| compound | space group | theory | result |
|---|---|---|---|
| YCo3C | Pm-3m | r2SCAN | electric field gradient Vzz at Y 0.00 ×10²¹ V/m²; electric field gradient Vzz at Co -4.56 ×10²¹ V/m²; Co quadrupolar asymmetry parameter ηQ 0.00; absolute value of eQV_zz/h at the cobalt nucleus 46.3 MHz; highest Co NQR frequency 9.91 MHz; electric field gradient Vzz at C 0.00 ×10²¹ V/m² |
| B1 Hg2 Rb1 Se4 | I222, No. 23 | r2SCAN+rVV10 | mean atoms-in-molecules (AIM) basin volume for Rb 27.0 Å^3; mean atoms-in-molecules (AIM) basin volume for Hg 26.6 Å^3; mean atoms-in-molecules (AIM) basin volume for B 6.8 Å^3; mean atoms-in-molecules (AIM) basin volume for Se 31.3 Å^3 |